{"compound": "SrPt2Al2", "space_group": "P4/nmm", "method": "r²SCAN", "(ρλ)_max (worst transport axis) [×10⁻¹⁶ Ω m²]": 32.1}